Simulation summary

* lanthanum platinum gold silicide LaPtAuSi₂ [P4/nmm]: r²SCAN states at the Fermi level 0.29 per eV per atom